First-principles data

| compound | symmetry | theory | unit-cell volume [Å³] | number of atoms in the cell |
|---|---|---|---|---|
| wurtzite ZnS | P63mc | r2SCAN | 78.35 | 4 |